According to r2SCAN+rVV10, the cesium cerium neodymium sulfide Cs₄Ce₃NdS₈ (R3̄m) has a ΔE_hull of 2 meV/atom, a crystallographic density D_x of 4.48 g/cc and a total magnetization excluding the 4f moments of neodymium of 3 μB per formula unit.

At the r2SCAN+rVV10 level, NaAg2BiI6 (R3) shows a ΔE_hull of 34 meV/atom, a cohesive energy of 2.45 eV per atom, a crystallographic density D_x of 5.64 g/cc and a DFT+SOC formation energy of -0.532 eV per atom.

According to DFT-r2SCAN, ZnH₂P₂O₇ (C2/c) has a ΔE_hull of 0.0 meV/atom, a cohesive energy of 4.68 eV per atom and a crystallographic density D_x of 3.29 g/cc.

According to DFT-r2SCAN, Mg4GeS6 (Cc) has a ΔE_hull of 60 meV/atom, a cohesive energy of 3.88 eV per atom and a crystallographic density D_x of 2.47 g/cc.

At the DFT-r2SCAN level, the niobium manganese phosphide NbMn₂P₁₂ (C2/c) shows a ΔE_hull of 0.0 meV/atom, a cohesive energy of 3.96 eV per atom and a crystallographic density D_x of 4.25 g/cc.

According to r2SCAN+U, the thallium iron molybdenum oxide TlFeMo₂O₈ (P3̄m1) has a ΔE_hull of 8 meV/atom, a crystallographic density D_x of 4.65 g/cc and a DFT+SOC formation energy of -1.776 eV per atom.

According to DFT-r2SCAN, the zinc tantalum oxide Zn₂Ta₂O₇ (C2/m) has a ΔE_hull of 101 meV/atom, a cohesive energy of 6.00 eV per atom, a crystallographic density D_x of 6.79 g/cc and a DFT+SOC formation energy of -2.480 eV per atom.

At the r2SCAN+rVV10 level, the barium strontium lead iodide BaSr₂PbI₈ (P2/m) shows a ΔE_hull of 57 meV/atom, a cohesive energy of 3.36 eV per atom, a crystallographic density D_x of 4.51 g/cc and a DFT+SOC formation energy of -1.586 eV per atom.

At the r2SCAN+rVV10 level, C₁₃H₁₇ClN₂O (P1̄) shows a ΔE_hull of 158 meV/atom, a cohesive energy of 4.70 eV per atom and a crystallographic density D_x of 1.39 g/cc.

According to r2SCAN+U, Er2Mn2O7 (Fd-3m) (remark: 4f levels left out) has a ΔE_hull of 0.0 meV/atom, a crystallographic density D_x of 7.74 g/cc and a net non-4f magnetic moment of 6 μB per formula unit.

According to DFT-r2SCAN, the francium platinum hydride Fr₂PtH₆ (Fm3̄m) has a ΔE_hull of 0.0 meV/atom, a crystallographic density D_x of 5.60 g/cc and a DFT+SOC formation energy of -0.444 eV per atom.

At the r2SCAN+rVV10 level, the Cs-Ga-Bi compound Cs₆GaBi₃ (P2₁/m) shows a ΔE_hull of 0.0 meV/atom, a cohesive energy of 2.09 eV per atom, a crystallographic density D_x of 5.46 g/cc and a DFT+SOC formation energy of -0.557 eV per atom.

According to DFT-r2SCAN, antimony(III) fluoride (SbF₃) (P2₁2₁2₁) has a ΔE_hull of 5 meV/atom, a cohesive energy of 3.77 eV per atom, a crystallographic density D_x of 4.57 g/cc and a DFT+SOC formation energy of -2.465 eV per atom. Experiment gives SbF3 (Ama2) a cohesive energy of 3.66 eV per atom (heats of formation) and a density of 4.38 g/cm³. Experiment gives SbF3 (orthorhombic, Ama2) a formation enthalpy of -915.5 kJ/mol (298 K).

At the DFT-r2SCAN level, the indium ruthenium oxide InRuO₄ (P2/c) shows a ΔE_hull of 0.0 meV/atom, a cohesive energy of 4.72 eV per atom and a crystallographic density D_x of 6.65 g/cc.

According to r2SCAN+rVV10, the hafnium tin chloride HfSnCl₆ (P3̄1c) has a ΔE_hull of 7 meV/atom, a cohesive energy of 4.06 eV per atom, a crystallographic density D_x of 3.63 g/cc and a DFT+SOC formation energy of -1.800 eV per atom.

At the DFT-r2SCAN level, barium diazide (Ba(N₃)₂) (P2₁/m) shows a ΔE_hull of 65 meV/atom, a cohesive energy of 4.63 eV per atom and a crystallographic density D_x of 3.23 g/cc. Experimentally, it has a density of 3.22 g/cm³.

According to r2SCAN+U, V2O3F (Cmcm) has a ΔE_hull of 3 meV/atom and a crystallographic density D_x of 4.43 g/cc. Measurements on V2O3F (rutile, P42/mnm) find a density of 4.57 g/cm³ (X-ray density, X-ray cell).

According to DFT-r2SCAN, InTa(PO4)2 (C2/m) has a ΔE_hull of 76 meV/atom, a cohesive energy of 5.75 eV per atom, a crystallographic density D_x of 4.26 g/cc and a DFT+SOC formation energy of -2.422 eV per atom.

According to r2SCAN+rVV10, the potassium erbium tin iodide KErSnI₆ (P312) (remark: 4f levels left out) has a ΔE_hull of 19 meV/atom, a crystallographic density D_x of 4.56 g/cc and a DFT+SOC formation energy of -1.226 eV per atom.

According to DFT-r2SCAN, Ag₃SbO₄ (P4₁22) has a ΔE_hull of 6 meV/atom, a cohesive energy of 3.59 eV per atom, a crystallographic density D_x of 7.58 g/cc and a DFT+SOC formation energy of -0.763 eV per atom.

According to r2SCAN+U, the rubidium cobalt chromium fluoride RbCoCrF₆ (C2/m) has a ΔE_hull of 0.0 meV/atom and a crystallographic density D_x of 3.78 g/cc.

According to r2SCAN+rVV10, Ba2GaSbO (P21/m) has a ΔE_hull of 60 meV/atom, a cohesive energy of 4.27 eV per atom, a crystallographic density D_x of 5.36 g/cc and a DFT+SOC formation energy of -1.647 eV per atom.

At the r2SCAN+U level, Ba7CuFe6F34 (C2/m) shows a ΔE_hull of 0.0 meV/atom and a crystallographic density D_x of 4.58 g/cc.

According to DFT-r2SCAN, Cs2NaTlF6 (Fm-3m) has a ΔE_hull of 0.0 meV/atom, a cohesive energy of 3.67 eV per atom, a crystallographic density D_x of 5.55 g/cc and a DFT+SOC formation energy of -2.679 eV per atom.

At the r2SCAN+U level, Ba₂FeGe₂O₇ (P4̄2₁m) shows a ΔE_hull of 0.0 meV/atom and a crystallographic density D_x of 4.90 g/cc.

According to DFT-r2SCAN, Ba3P4O13 (P-1) has a ΔE_hull of 1 meV/atom, a cohesive energy of 5.72 eV per atom and a crystallographic density D_x of 4.06 g/cc. Experiment gives Ba3P4O13 (phase not stated) a density of 4.1 g/cm³ (Eu-doped).

At the r2SCAN+rVV10 level, the rubidium lithium iridium chloride RbLiIrCl₆ (P312) shows a ΔE_hull of 63 meV/atom, a cohesive energy of 3.35 eV per atom, a crystallographic density D_x of 3.33 g/cc, a DFT+SOC formation energy of -1.377 eV per atom and a binding energy per atom relative to free atoms (SOC included) of 3.26 eV per atom.

According to DFT-r2SCAN, trilithium niobate (Li₃NbO₄) (C2/m) has a ΔE_hull of 62 meV/atom, a cohesive energy of 5.38 eV per atom and a crystallographic density D_x of 3.97 g/cc.

At the r2SCAN+U+rVV10 level, the rubidium thallium vanadium iodide RbTlVI₆ (P312) shows a ΔE_hull of 74 meV/atom, a crystallographic density D_x of 4.72 g/cc and a DFT+SOC formation energy of -0.733 eV per atom.

At the r2SCAN+rVV10 level, C6H12N2O4Pd (P-1) shows a ΔE_hull of 128 meV/atom, a cohesive energy of 4.47 eV per atom and a crystallographic density D_x of 2.27 g/cc.

At the DFT-r2SCAN level, CaBi2O4 (Fdd2) shows a ΔE_hull of 135 meV/atom, a cohesive energy of 4.31 eV per atom, a crystallographic density D_x of 7.49 g/cc and a DFT+SOC formation energy of -1.620 eV per atom.

According to DFT-r2SCAN, the calcium thorium neptunium nitride Ca₂ThNpN₄ (P2/m) has a ΔE_hull of 26 meV/atom, a cohesive energy of 5.76 eV per atom and a crystallographic density D_x of 7.81 g/cc.